First-principles data

According to r2SCAN, Fe2NiPt4Cu (P4mm) has a N(EF) with SOC of 0.69 per eV per atom and a SOC-corrected cohesive energy of 5.02 eV/atom.
According to r2SCAN with HSE06 band edges, Zr_La in high-temperature LaBO₃ (remark: further charges may be stable) has a no. of unpaired electrons for defect charge +1 of 0.00, a no. of unpaired electrons for defect charge 0 of 1, a no. of unpaired electrons for defect charge -1 of 2 and a no. of unpaired electrons for defect charge -3 of 0.00.